According to HISS, Pt4Zr3Sb4 [I-42m] (remark: doubtful) has a directional harmonic mean hole mass ⟨1/mh*⟩⁻¹ of 0.494 m_0.

At the HSE06+D3 level, InHgTeI [P3m1] shows a calculated Eg of 1.4 eV.

According to DFT (r2SCAN), AlB2-type TiU2 has an elastic constant C11 of 321 GPa, an elastic constant C12 of 77.0 GPa, an elastic constant C13 of 29.3 GPa, an elastic constant C33 of 327 GPa and an elastic constant C44 of 147 GPa.

According to r²SCAN + SOC, Ir2RhFe [I4/mmm] has an orbital moment μL of Fe for spins parallel to the a axis of 0.088 μ_B and an orbital moment μL of Ir for spins parallel to the a axis of -0.012 μ_B.

According to DFT (r2SCAN), GaScCa2S5 [Cmc21] has an average longitudinal optical (LO) phonon energy of 37 meV.

According to hybrid DFT (HSE06), Y3SmCe2N6 [C2/m] (remark: 4f levels left out) has a calculated Eg of 0.0 eV.

According to DFT (r2SCAN), Ga2Zn2Mg2Ca [R-3m] has an Im ε_inter at ħω = 3 eV of 18 and an Im ε_inter at ħω = 5 eV of 4.5.

At the DFT (r2SCAN) level, AuSc2Ge [P21/m] shows an E_f of -0.9 eV atom⁻¹.